Simulation summary

Pb2Ti3O8 (space group C2/m), Cr on Ti's site, site 4h at 0 0.26 0.5 by r²SCAN+rVV10 with HSE06 band edges -> transition level below conduction band (+2/+1) 2.77 eV, transition level above valence band (+1/0) 0.43 eV, transition level below conduction band (+1/0) 2.38 eV, transition level above valence band (0/-1) 0.80 eV, transition level below conduction band (0/-1) 2.01 eV
Bi₃B₅O₁₂ (space group Pnma), nitrogen dopant on an oxygen site (NO), site 4c at 0.28 0.25 0.55 by r²SCAN+rVV10 with HSE06 band edges -> transition level below conduction band (+3/+2) 4.53 eV, transition level above valence band (+2/+1) 1.26 eV, transition level below conduction band (+2/+1) 3.44 eV, transition level above valence band (+1/-1) 1.36 eV, transition level below conduction band (+1/-1) 3.34 eV
La₅O₂NS₄ (space group C2/m), oxygen-on-nitrogen antisite (ON) by r²SCAN with HSE06 band edges (remark: further charges may be stable) -> transition level below conduction band (+1/0) 0.04 eV
ZnGa₃ON₃ (space group P1), hydrogen at an interstitial site (Hᵢ) by r²SCAN with HSE06 band edges -> transition level below conduction band (+1/0) 0.03 eV
tetragonal double perovskite barium yttrium tantalate, nitrogen dopant on an oxygen site (NO), site 4e at 0 0 0.26 by r²SCAN with HSE06 band edges -> transition level below conduction band (+3/+2) 4.27 eV, transition level above valence band (+2/0) 1.60 eV, transition level below conduction band (+2/0) 3.46 eV, transition level above valence band (0/-1) 1.99 eV, transition level below conduction band (0/-1) 3.07 eV